When LaIr2Zn4 (P42/mnm) is calculated with r2SCAN, the Fermi-level density of states is 0.34 per eV per atom. When La5C2Cl9 (P-1, triclinic) is calculated with r2SCAN, the number of electrons in occupied 5d states per La atom is 1.6, the number of electrons in occupied 4f states per La atom is 0.2, the mean energy of the filled lanthanum 4f states measured from the valence band edge is -2.37 eV, the number of electrons in occupied 2p states per C atom is 3.1, the mean energy of the filled carbon 2p states measured from the valence band edge is -2.40 eV and the number of electrons in occupied 3p states per Cl atom is 5.4.